Simulation summary

crystal  theory  remark  Kubo-Greenwood resistivity at 300 K [μΩ cm]
amorphous Zr74Ir26  DFT-r2SCAN  a learned potential made the glass  161